Calculated properties

AM05 run on alpha-tin(II) sulfide finished: volume of the conventional unit cell = 191.1 Å³, number of atoms in the cell = 8
r2SCAN run on TaMo2W3Al2 [C2] finished: volume of the conventional unit cell (16 atoms) = 249.8 Å³
r2SCAN+rVV10 run on Ta2NbSe2S4 [Cm] finished: volume of the conventional unit cell = 372.6 Å³, number of formula units Z = 2
rVV10 run on WMoSe2S2 [P1] finished: volume of the conventional unit cell = 239.5 Å³, number of formula units Z = 2
r2SCAN+rVV10 run on Ba₂Cd₃Al intermetallic [Pmc2₁, #26] finished: volume of the conventional unit cell = 362.2 Å³, number of atoms in the cell = 12
PW91 run on Sc3BIn [R-3m] finished: volume of the conventional unit cell (hexagonal axes) = 308.0 Å³, number of formula units Z = 3, volume per atom = 20.53 Å³
PBE run on LiCl (lithium chloride) [P6₃mc, #186] finished: volume of the conventional unit cell (Z = 2) = 84.21 Å³
r2SCAN run on BaPdAuSn₂ intermetallic [P4/nmm, #129] finished: volume of the conventional unit cell (Z = 2) = 253.1 Å³
r2SCAN run on lithium iron sulfide (Li₂Fe₅S₈) [P2, #3] finished: volume of the conventional unit cell (Z = 1) = 316.5 Å³
r2SCAN+D3(BJ) run on magnesium gallium tin oxide (MgGa₂SnO₆) [R3, #146] finished: volume of the conventional unit cell (hexagonal axes) = 309.4 Å³, number of formula units Z = 3
LAK run on TlInSe2 [R3m] finished: volume of the conventional unit cell (hexagonal axes, Z = 3) = 349.3 Å³, volume per atom = 29.11 Å³
r2SCAN run on potassium copper oxide (K₄CuO₄) [I4̄, #82] finished: volume of the conventional unit cell (18 atoms) = 353.9 Å³